AcAl$_{3}$ (space group #194) by Eliashberg theory (on r²SCAN's linear response, with PBEsol's spin-orbit correction) => Sommerfeld coefficient γ in r2SCAN, with any correction for spin-orbit coupling 4.59 mJ/(mol K²), superconducting temperature by anisotropic Eliashberg theory in r2SCAN, with any correction for spin-orbit coupling 0.0 K, electron-phonon coupling λ 0.31, superconducting temperature by isotropic Eliashberg theory 0.0 K, product of λ and the phonons' mean square energy in r2SCAN, with any correction for spin-orbit coupling 199 meV², logarithmic mean energy of the phonons that couple in r2SCAN, with any correction for spin-orbit coupling 19.9 meV
Sc$_{5}$S$_{6}$ (space group #12) by r²SCAN with the coupling to phonons => Sommerfeld coefficient γ in r2SCAN, with any correction for spin-orbit coupling 15.04 mJ/(mol K²)
Li$_{2}$Zr$_{3}$N$_{4}$ (space group #166), spin-orbit: if heavy by r²SCAN with the coupling to phonons => Sommerfeld coefficient γ in r2SCAN, with any correction for spin-orbit coupling 10.23 mJ/(mol K²)
La3Rh9SiB5 (space group P-6m2), spin-orbit: if heavy by r²SCAN with the coupling to phonons => Sommerfeld coefficient γ in r2SCAN, with any correction for spin-orbit coupling 24.61 mJ/(mol K²)
LiMg6B2 (space group P3m1), spin-orbit: if heavy by r²SCAN with the coupling to phonons => Sommerfeld coefficient γ in r2SCAN, with any correction for spin-orbit coupling 8.67 mJ/(mol K²)
B2 NiIn by r²SCAN with the coupling to phonons => Sommerfeld coefficient γ in r2SCAN, with any correction for spin-orbit coupling 2.73 mJ/(mol K²)
VMoB2 (space group Amm2), spin-orbit: if heavy by r²SCAN with the coupling to phonons => Sommerfeld coefficient γ in r2SCAN, with any correction for spin-orbit coupling 6.42 mJ/(mol K²)
Ti$_{3}$VC$_{4}$ (space group #65) by r²SCAN with the coupling to phonons => Sommerfeld coefficient γ in r2SCAN, with any correction for spin-orbit coupling 8.22 mJ/(mol K²)
Zr5N4 (space group I4/m), spin-orbit: if heavy by r²SCAN with the coupling to phonons => Sommerfeld coefficient γ in r2SCAN, with any correction for spin-orbit coupling 20.02 mJ/(mol K²)
Ti2Nb2Zn (space group I4/mmm), spin-orbit: if heavy by r²SCAN with the coupling to phonons => Sommerfeld coefficient γ in r2SCAN, with any correction for spin-orbit coupling 23.24 mJ/(mol K²)
ZrNiAl-type LaPtSn by Eliashberg theory (on r²SCAN's linear response, with PBEsol's spin-orbit correction) => Sommerfeld coefficient γ in r2SCAN, with any correction for spin-orbit coupling 2.16 mJ/(mol K²), superconducting temperature by anisotropic Eliashberg theory in r2SCAN, with any correction for spin-orbit coupling 0.0 K, electron-phonon coupling λ in r2SCAN, with any correction for spin-orbit coupling 0.18, superconducting temperature by isotropic Eliashberg theory in r2SCAN, with any correction for spin-orbit coupling 0.0 K, product of λ and the phonons' mean square energy 21.6 meV², logarithmic mean energy of the phonons that couple in r2SCAN, with any correction for spin-orbit coupling 9.7 meV
Sc2MgZn3 (space group P4/mmm), spin-orbit: if heavy by r²SCAN with the coupling to phonons => Sommerfeld coefficient γ in r2SCAN, with any correction for spin-orbit coupling 9.48 mJ/(mol K²)
ScTiN2 (space group R-3m) by r²SCAN with the coupling to phonons => Sommerfeld coefficient γ in r2SCAN, with any correction for spin-orbit coupling 4.50 mJ/(mol K²)
CaPtGa (space group #62) by Eliashberg theory (on r²SCAN's linear response, with PBEsol's spin-orbit correction) => Sommerfeld coefficient γ in r2SCAN, with any correction for spin-orbit coupling 5.37 mJ/(mol K²), superconducting temperature by anisotropic Eliashberg theory in r2SCAN, with any correction for spin-orbit coupling 0.6 K, electron-phonon coupling λ in r2SCAN, with any correction for spin-orbit coupling 0.47, superconducting temperature by isotropic Eliashberg theory in r2SCAN, with any correction for spin-orbit coupling 0.5 K, London penetration depth without defects in r2SCAN, with any correction for spin-orbit coupling 66 nm, coherence length without defects in r2SCAN, with any correction for spin-orbit coupling 760 nm
LaRh$_{3}$P (space group #99), spin-orbit: if heavy by r²SCAN with the coupling to phonons => Sommerfeld coefficient γ in r2SCAN, with any correction for spin-orbit coupling 9.13 mJ/(mol K²)
Y$_{6}$Al$_{2}$BC (space group #225), spin-orbit: if heavy by r²SCAN with the coupling to phonons => Sommerfeld coefficient γ in r2SCAN, with any correction for spin-orbit coupling 26.01 mJ/(mol K²)
Sc2RhAl (space group Fm-3m), spin-orbit: if heavy by r²SCAN with the coupling to phonons => Sommerfeld coefficient γ in r2SCAN, with any correction for spin-orbit coupling 6.39 mJ/(mol K²)
Ti$_{2}$AlB$_{2}$ (space group #187), spin-orbit: if heavy by r²SCAN with the coupling to phonons => Sommerfeld coefficient γ in r2SCAN, with any correction for spin-orbit coupling 4.06 mJ/(mol K²)
Pd3Zn4 (space group Immm) by r²SCAN with the coupling to phonons => Sommerfeld coefficient γ in r2SCAN, with any correction for spin-orbit coupling 5.10 mJ/(mol K²)
La$_{2}$NiGaSn$_{5}$ (space group #38) by Eliashberg theory (on r²SCAN's linear response, with PBEsol's spin-orbit correction) => Sommerfeld coefficient γ in r2SCAN, with any correction for spin-orbit coupling 12.42 mJ/(mol K²), superconducting temperature by anisotropic Eliashberg theory in r2SCAN, with any correction for spin-orbit coupling 0.8 K, electron-phonon coupling λ 0.47, superconducting temperature by isotropic Eliashberg theory 0.6 K, London penetration depth without defects 67 nm, coherence length without defects in r2SCAN, with any correction for spin-orbit coupling 959 nm
Pd$_{12}$P$_{2}$H$_{5}$ (space group #25), spin-orbit: if heavy by r²SCAN with the coupling to phonons => Sommerfeld coefficient γ in r2SCAN, with any correction for spin-orbit coupling 24.02 mJ/(mol K²)